Simulation summary

According to DD-RSH-CAM, an O interstitial in barium arsenate [R-3m] has a (2+/+) defect level above the top of the valence band of 1.97 eV, a (2+/+) defect level below the bottom of the conduction band of 6.34 eV, a (+/0) defect level above the top of the valence band of 2.79 eV, a (+/0) defect level below the bottom of the conduction band of 5.52 eV, a (0/−) defect level above the top of the valence band of 4.50 eV and a (0/−) defect level below the bottom of the conduction band of 3.81 eV.

At the r2SCAN+rVV10 level, CsRbCu4F12 [P21] shows a rigidity modulus of 29 GPa and an elastic modulus of 70 GPa.

According to r2SCAN, MnRh3Al2 [P4/mmm] has an unscreened plasma frequency of 3.84 eV, a vF,rms of 5.47 ×10⁵ m/s, a figure of merit ρ0λ of 20.4 ×10⁻¹⁶ Ω m², a minimum plasma frequency of 2.32 eV, a max. plasma freq. of 4.41 eV and a ρλ along the most favorable axis of 15.9 ×10⁻¹⁶ Ω m².

According to r2SCAN+rVV10, CsAgHfTe2Se [P21/m] has a principal component of the electric field gradient at the cesium site of 6.15 ×10²¹ V/m², an asymmetry parameter η of the Cs EFG tensor of 0.75, a magnitude of the Cs quadrupole coupling constant of 0.510 MHz, a Cs NQR frequency ν_NQR (highest line) of 0.103 MHz, a principal component of the electric field gradient at the silver site of -0.80 ×10²¹ V/m² and an asymmetry parameter η of the Ag EFG tensor of 0.77.

According to r2SCAN, RuSi2 [Cmce] has a crystallographic density Dx of 6.25 g/cm³, a ΔE vs. competing phases of -47 meV/atom and a cohesion energy of 5.78 eV per atom.

At the HSE06 + spin-orbit coupling level, ScSeS [C2/m] shows an intrinsic thermopower at 600 K of -66 μV K⁻¹ and an intrinsic thermopower at 900 K of -48 μV K⁻¹.

At the r2SCAN+rVV10 level, Sn3SbAs2 [Fmm2] shows an E_form of 0.0 eV per atom.

According to r2SCAN, MgNbVO6 [P42nm] has an average Bader volume per Mg atom of 4.6 Å³, an average Bader volume per Nb atom of 8.9 Å³, an average Bader volume per V atom of 6.2 Å³ and an average Bader volume per O atom of 12.7 Å³.

According to r2SCAN, Y2PtCu3Al4 [P-4m2] has a number of 3p electrons per aluminum atom in filled states of 2.5 and a centre of gravity of the occupied Al 3p states with respect to the Fermi energy of -2.94 eV.

According to r2SCAN+rVV10, lead cobalt tungstate(10-1) surface [C2/m] has a depth of the conduction band minimum below the vacuum level in semilocal DFT of 4.15 eV and a surface semilocal ionization energy of 5.04 eV.

At the r2SCAN level, Hf5ZrAl3 [P63/mcm] shows a principal component of the electric field gradient at the zirconium site of 2.85 ×10²¹ V/m², an asymmetry parameter η of the Zr EFG tensor of 0.00, a magnitude of the Zr quadrupole coupling constant of 12.1 MHz, a Zr NQR frequency ν_NQR (highest line) of 3.64 MHz, a principal component of the electric field gradient at the aluminum site of 0.70 ×10²¹ V/m² and an asymmetry parameter η of the Al EFG tensor of 0.40.

At the r2SCAN level, a neutral vacant Se site (3-fold site) in orthorhombic gallium(III) selenide (45-atom cell) shows a mean radial shift ⟨Δr⟩ of the defect's first neighbours (negative if inward) of -0.365 Å and a largest host-atom relaxation distance of 0.735 Å.

At the r2SCAN level, IrAu2Sn6 [Immm] shows an interband imaginary permittivity ε″ at 0.5 eV of 63, an interband imaginary permittivity ε″ at 0.75 eV of 43, an interband imaginary permittivity ε″ at 1 eV of 35, an interband imaginary permittivity ε″ at 1.25 eV of 29, an interband imaginary permittivity ε″ at 1.5 eV of 32 and an interband imaginary permittivity ε″ at 2 eV of 25.

At the r2SCAN+U level, Ni3HfO5 [Pc] shows an average volume per atom of 10 Å3/atom.

According to DD-RSH-CAM with spin-orbit coupling, ScGaO3 [P63cm] has a calculated lowest direct band-to-band transition energy minus band gap in DD-RSH-CAM of 0.15 eV.

At the HSE06 level, TiZrIn [P63/mmc] shows a C33 of 191.6 GPa, a C44 of 65.52 GPa, a Poisson's ratio (Hill) of 0.274, a vL (polycrystal) of 5.213 km/s, a polycrystalline shear wave velocity of 2.910 km/s and an elastic Debye temperature θD of 354.2 K.

At the r2SCAN level, Ag10In6Ga [P-31m] shows a magnitude of the Ga quadrupole coupling constant of 8.47 MHz and a Ga NQR frequency ν_NQR (highest line) of 4.23 MHz.

At the r2SCAN level, Cd on Ga's site next to Ge on Ga's site in wurtzite GaN [P63mc] shows a (+/0) defect level above the top of the valence band of -0.09 eV.

At the r2SCAN level, Ga2SnTe [I-42d] shows a BTE-calculated LTC along the a axis at 300 K using r2SCAN of 9.23 W/(m K), a component of the lattice thermal conductivity tensor along b at 300 K (DFT-r2SCAN, BTE) of 9.23 W/(m K), a lattice thermal conductivity κL in the c direction at 300 K from the phonon BTE with the r2SCAN functional of 8.24 W/(m K), a Λ50 at 300 K (phonon BTE, r2SCAN) of 154.1 nm, an average lattice thermal conductivity κL at 300 K without isotope scattering (Boltzmann transport equation, r2SCAN) of 9.06 W/(m K) and a four-phonon contribution to the total scattering rate of heat-carrying phonons at 300 K (BTE, r2SCAN) of 13.0 %.

According to r2SCAN, Ca2Ni3RuGe4 [P-4m2] has a Ca-3d N(EF) per eV per Ca atom of 0.30, a Ni-3d N(EF) per eV per Ni atom of 0.39, a Ru-4d N(EF) per eV per Ru atom of 0.55, a Ge-4s N(EF) per eV per Ge atom of 0.035 and a Ge-4p N(EF) per eV per Ge atom of 0.31.

At the HSE06 level, Bi2(O2)F6 [P21/c] shows a calculated energy gap of 4.2 eV.

According to r2SCAN shifted to the HSE06 gap, Sr3BiRhO6 [R-3c] has a refractive index n (λ → ∞) of 2.26, an ion-clamped dielectric constant of 5.13, an optical constant n at 589 nm of 2.38, a long-wavelength refractive-index anisotropy of 0.220, a Δn(589 nm) of 0.263 and an Abbe number Vd of 13.

According to r2SCAN with HSE06 band edges, Zr incorporated on the Lu sublattice in LuAG garnet (in the growth that favours it most) has a formation energy ΔEf with the Fermi level at the center of the bandgap of -0.94 eV.

At the r2SCAN+SOC level, Sn incorporated on the In sublattice in Zr5InPb3 [P63/mcm] (1 in 4) shows an average DOS within approximately ±0.4 eV of the Fermi level of 0.620 states/eV per atom.